Sb6S2Te7 (C2/m) by DFT (PBEsol) -> cell volume V (30 atoms) 903.7 Å³, volume per atom 30.12 Å³
Co2GeO5 (P21/c) by r2SCAN+U -> cell volume V 564.5 Å³, number of formula units Z 8, volume per atom 8.820 Å³
TiP-type HfAs (P63/mmc) by DFT (r2SCAN) -> cell volume V (Z = 4) 157.6 Å³
CuGaW2O8 (P2) by PET-OMat-S+D3(BJ) (machine-learned potential) -> cell volume V (12 atoms) 132.3 Å³, volume per atom 11.03 Å³
TlLaTe4 (P4/nbm) by r2SCAN+rVV10 -> cell volume V 417.7 Å³, number of formula units Z 2
LiRaPo2 (P4/nmm) by r2SCAN+rVV10 -> cell volume V 284.0 Å³, number of formula units Z 2
L12 MnNi3 (Pm-3m) by DFT-LDA -> cell volume V 41.28 Å³, number of formula units Z 1
Mg5Zn2O7 (R-3m) by rigid-ion Morse (force field) -> cell volume V (hexagonal axes) 394.3 Å³, number of formula units Z 3
TaOSe (Cmmm) by MACE-MPA-0 (machine-learned potential) -> cell volume V 201.8 Å³, number of atoms in the cell 12
ZrZnBi2 (P4/nmm) by r2SCAN+rVV10 -> cell volume V (8 atoms) 199.3 Å³
LaPd2Sb2 (P4/nmm) by DFT (PBEsol) -> cell volume V (Z = 2) 222.7 Å³, volume per atom 22.27 Å³
CoNiCuSn (Pmmm) by DFT (PBEsol) -> cell volume V (Z = 1) 50.67 Å³, volume per atom 12.67 Å³